Within r2SCAN+U shifted to the HSE06 gap, triclinic F11Fe6O in No. 1 is found to have a theoretical onset above band gap of 0.21 eV, an onset of direct absorption at 10 per μm of 3.82 eV, a direct absorption at 589 nm of 0.0068 per μm and an efficiency of an ideal solar cell 0.5 μm thick by direct absorption of 7.1 %.
tetragonal Bi2OS2 in No. 129 was studied in r2SCAN+rVV10 shifted to the HSE06 gap, where its theoretical onset above band gap equals 0.00 eV, its onset of direct absorption at 10 per μm equals 1.75 eV, its direct absorption at 589 nm equals 29 per μm and its efficiency of an ideal solar cell 0.5 μm thick by direct absorption equals 32.7 %.
Within r2SCAN shifted to the HSE06 gap, monoclinic RuSnTe in No. 14 is found to have a theoretical onset above band gap of 0.51 eV, an onset of direct absorption at 10 per μm of 1.31 eV, a direct absorption at 589 nm of 25 per μm and an efficiency of an ideal solar cell 0.5 μm thick by direct absorption of 14.4 %.
Within r2SCAN+rVV10 shifted to the HSE06 gap, monoclinic ErNa3Nd2Te6 in No. 12 (remark: 4f levels left out) is found to have a theoretical onset above band gap of 0.99 eV, an onset of direct absorption at 10 per μm of 2.81 eV, a direct absorption at 589 nm of 0.00 per μm and an efficiency of an ideal solar cell 0.5 μm thick by direct absorption of 5.7 %.
trigonal Cl14Mn3Na6 in No. 143 was studied in r2SCAN+U+rVV10 shifted to the HSE06 gap, where its theoretical onset above band gap equals 0.04 eV, its onset of direct absorption at 10 per μm equals 2.86 eV, its direct absorption at 589 nm equals 0.92 per μm and its efficiency of an ideal solar cell 0.5 μm thick by direct absorption equals 19.8 %.
Within r2SCAN+rVV10 shifted to the HSE06 gap, orthorhombic SrTe2 in No. 62 is found to have a theoretical onset above band gap of 0.12 eV, an onset of direct absorption at 10 per μm of 1.31 eV, a direct absorption at 589 nm of 60 per μm and an efficiency of an ideal solar cell 0.5 μm thick by direct absorption of 27.4 %.
hexagonal In2O3 in No. 194 was studied in r2SCAN shifted to the HSE06 gap, where its theoretical onset above band gap equals 0.50 eV, its onset of direct absorption at 10 per μm equals 3.48 eV, its direct absorption at 589 nm equals 0.00 per μm and its efficiency of an ideal solar cell 0.5 μm thick by direct absorption equals 7.0 %.
Within r2SCAN shifted to the HSE06 gap, tetragonal GaPd2SbZr2 in No. 122 is found to have a theoretical onset above band gap of 0.23 eV, an onset of direct absorption at 10 per μm of 1.50 eV, a direct absorption at 589 nm of 39 per μm and an efficiency of an ideal solar cell 0.5 μm thick by direct absorption of 21.3 %.
Within r2SCAN shifted to the HSE06 gap, RbAg2PS4 in I-42m is found to have a theoretical onset above band gap of 1.13 eV, an onset of direct absorption at 10 per μm of 3.82 eV, a direct absorption at 589 nm of 0.00 per μm and an efficiency of an ideal solar cell 0.5 μm thick by direct absorption of 1.2 %.
Within r2SCAN+rVV10 shifted to the HSE06 gap, orthorhombic Br3ClRb2Sn in No. 71 is found to have a theoretical onset above band gap of 0.00 eV, a direct absorption at 589 nm of 10 per μm and an efficiency of an ideal solar cell 0.5 μm thick by direct absorption of 30.9 %.
triclinic BaCuF6 in No. 2 was studied in r2SCAN shifted to the HSE06 gap, where its theoretical onset above band gap equals 0.11 eV, its onset of direct absorption at 10 per μm equals 2.60 eV, its direct absorption at 589 nm equals 2.5 per μm and its efficiency of an ideal solar cell 0.5 μm thick by direct absorption equals 15.8 %.
Within r2SCAN shifted to the HSE06 gap, triclinic HfK2Ni2Se4 in No. 2 is found to have a theoretical onset above band gap of 0.25 eV, an onset of direct absorption at 10 per μm of 1.08 eV, a direct absorption at 589 nm of 10 per μm and an efficiency of an ideal solar cell 0.5 μm thick by direct absorption of 21.7 %.
monoclinic Cr2GeK2Se6 in No. 12 was studied in r2SCAN+rVV10 shifted to the HSE06 gap, where its theoretical onset above band gap equals 0.29 eV, its onset of direct absorption at 10 per μm equals 1.82 eV, its direct absorption at 589 nm equals 9.1 per μm and its efficiency of an ideal solar cell 0.5 μm thick by direct absorption equals 23.6 %.
triclinic B2Mg3Mn3O10 in No. 1 was studied in r2SCAN+U shifted to the HSE06 gap, where its theoretical onset above band gap equals 0.02 eV, its onset of direct absorption at 10 per μm equals 2.81 eV, its direct absorption at 589 nm equals 1.7 per μm and its efficiency of an ideal solar cell 0.5 μm thick by direct absorption equals 19.1 %.
monoclinic CeCl3F in No. 12 was studied in r2SCAN+rVV10 shifted to the HSE06 gap, where its theoretical onset above band gap equals 0.19 eV, its onset of direct absorption at 10 per μm equals 2.40 eV, its direct absorption at 589 nm equals 0.00 per μm and its efficiency of an ideal solar cell 0.5 μm thick by direct absorption equals 15.7 %.
triclinic Cl8Hg2KRu in No. 2 was studied in r2SCAN+rVV10 shifted to the HSE06 gap, where its theoretical onset above band gap equals 0.01 eV, its onset of direct absorption at 10 per μm equals 3.85 eV, its direct absorption at 589 nm equals 0.00 per μm and its efficiency of an ideal solar cell 0.5 μm thick by direct absorption equals 5.2 %.
Within r2SCAN+rVV10 shifted to the HSE06 gap, α-Cl2Pd in No. 58 is found to have a theoretical onset above band gap of 0.51 eV, an onset of direct absorption at 10 per μm of 3.02 eV, a direct absorption at 589 nm of 0.00 per μm and an efficiency of an ideal solar cell 0.5 μm thick by direct absorption of 5.1 %.
triclinic Ag2AuCl6Pb in No. 2 was studied in r2SCAN+rVV10 shifted to the HSE06 gap, where its theoretical onset above band gap equals 0.04 eV, its onset of direct absorption at 10 per μm equals 1.58 eV, its direct absorption at 589 nm equals 2.5 per μm and its efficiency of an ideal solar cell 0.5 μm thick by direct absorption equals 29.4 %.
Within r2SCAN shifted to the HSE06 gap, DyCuW2O8 in P-1 (remark: 4f levels left out) is found to have a theoretical onset above band gap of 0.21 eV, an onset of direct absorption at 10 per μm of 3.06 eV, a direct absorption at 589 nm of 0.00 per μm and an efficiency of an ideal solar cell 0.5 μm thick by direct absorption of 9.6 %.
Within r2SCAN+rVV10 shifted to the HSE06 gap, tetragonal AuGaSe2 in No. 121 is found to have a theoretical onset above band gap of 0.54 eV, an onset of direct absorption at 10 per μm of 3.00 eV, a direct absorption at 589 nm of 0.00 per μm and an efficiency of an ideal solar cell 0.5 μm thick by direct absorption of 10.4 %.
RbNiI3 in P63/mmc was studied in r2SCAN+U+rVV10 shifted to the HSE06 gap, where its theoretical onset above band gap equals 0.27 eV, its onset of direct absorption at 10 per μm equals 2.96 eV, its direct absorption at 589 nm equals 0.00 per μm and its efficiency of an ideal solar cell 0.5 μm thick by direct absorption equals 6.6 %.
UHBrCl in R3m was studied in r2SCAN+rVV10 shifted to the HSE06 gap, where its theoretical onset above band gap equals 0.01 eV, its onset of direct absorption at 10 per μm equals 2.44 eV, its direct absorption at 589 nm equals 0.00 per μm and its efficiency of an ideal solar cell 0.5 μm thick by direct absorption equals 15.4 %.
Within r2SCAN shifted to the HSE06 gap, ZnNbF6 in C2/m is found to have a theoretical onset above band gap of 0.06 eV, an onset of direct absorption at 10 per μm of 7.84 eV, a direct absorption at 589 nm of 0.00 per μm and an efficiency of an ideal solar cell 0.5 μm thick by direct absorption of 4.3 %.
Within r2SCAN+rVV10 shifted to the HSE06 gap, orthorhombic InS5SbSr2 in No. 36 is found to have a theoretical onset above band gap of 0.52 eV, an onset of direct absorption at 10 per μm of 2.95 eV, a direct absorption at 589 nm of 0.00 per μm and an efficiency of an ideal solar cell 0.5 μm thick by direct absorption of 10.3 %.